crystal & symmetry & case & method & remark & specific surface energy [J/m²] \\
\hline
InAl₂AsSb₂(010) & Imm2 & slab thickness = 6.5 Å & DFT (PBEsol) & - & 0.66 \\
MgFe2Ir4Al & I41/amd & (103) surface & DFT (r2SCAN) & - & 2.62 \\
Ag₉Cu(110) & Pmmm & slab thickness = 6.9 Å & r²SCAN+D3(BJ)-ATM & doubtful: it includes the strain energy of another functional's geometry & 1.14 \\
CsScGeBr₆(112̄0) & P312 & slab thickness = 7.0 Å & SG4 & doubtful: it includes the strain energy of another functional's geometry & 0.08 \\
Ag₂HgSiTeSe₃(010) & Cm & - & r²SCAN+rVV10 & - & 0.45 \\
BaMgPt₂O₆(001) & C222₁ & - & DFT (r2SCAN) & may be polar & 1.54 \\
Zr4CoCu & P4/mcc & (100) surface & DFT (r2SCAN) & - & 1.60 \\
Hf₂Ti₂C₃N(112̄0) & R3̄m & slab thickness = 7.9 Å & HISS & doubtful: it includes the strain energy of another functional's geometry & 3.61 \\
AgTeO₃(011̄2) & R3 & - & DFT (r2SCAN) & - & 0.10 \\
Tl₂GeS₃(100) & Cmc2₁ & - & DFT (r2SCAN) & - & 0.06 \\
rock-salt RbF & Fm-3m & (110) surface, ending in RbF over RbF & DFT (r2SCAN) & - & 0.39 \\
CaErTe₂(101̄4) & R3̄m & - & r²SCAN+rVV10 & - & 0.55 \\
T2-phase Ta₅GeB₂(001) & - & - & DFT (r2SCAN) & - & 2.66 \\
La2RuN3 & Immm & (001) surface & DFT (r2SCAN) & - & 1.07 \\
Rb3AlO3 & C2/m & (11-1) surface & DFT (r2SCAN) & - & 0.31 \\
CaY₆TcSi₈O₂₈(011) & P1 & - & DFT (r2SCAN) & - & 1.21 \\
Sr₂BiIrO₆(010) & P2₁/c & O-terminated, with O and Sr beneath & DFT (r2SCAN) & - & 0.77 \\
C12H12BN8Tl & P-1 & (001) surface, ending in H (out of NH) over half a plane of C2H2, C, H, N (out of NH) and Tl & r²SCAN+rVV10 & - & 0.14 \\
InGa₂N₃(010) & Cm & - & r²SCAN+rVV10 & - & 1.78 \\
Lu₂Ir₃Al₉(100) & Cmcm & - & DFT (r2SCAN) & - & 1.85 \\
cordierite (Mg₂Al₄Si₅O₁₈) & - & (110)-oriented surface, terminated by half a layer of Al₂Si₂, with 4 O beneath & DFT (r2SCAN) & - & 1.80 \\
Hf₂Re(021) & Cmcm & - & DFT (r2SCAN) & - & 2.18 \\
Sn2SeS & Pmc21 & (110) surface & r²SCAN+rVV10 & - & 0.38 \\
PaCl₅(001) & C2/c & Cl-terminated, with Cl and PaCl beneath & r²SCAN+rVV10 & - & 0.17 \\
La11Ga20SbO48 & F222 & (110) surface & DFT (r2SCAN) & - & 1.73 \\
BaAl₄Se₇(010) & Pc & - & DFT (r2SCAN) & - & 0.49 \\
orthorhombic CoSe2 & Pnnm & (010) surface, 8.6 Å film & PET-OMat-S (machine-learned potential) & - & 0.38 \\
ThFeCo₄(213̄2) & P6̄m2 & - & DFT (r2SCAN) & - & 1.99 \\
Zr₅Ti₄Ir₄(101) & I4/m & slab thickness = 11.9 Å & hybrid DFT (HSE06) & doubtful: it includes the strain energy of another functional's geometry & 2.10 \\
Y₇Pd₃(213̄0) & P6₃mc & - & DFT (r2SCAN) & - & 1.11 \\
KPbBi(101̄0) & P6₃mc & slab thickness = 4.0 Å & DFT (PBEsol) & - & 0.37 \\
Ba₃(PO₄)₂(011̄2) & R3̄m & BaO-terminated, with O beneath & DFT (r2SCAN) & - & 0.82 \\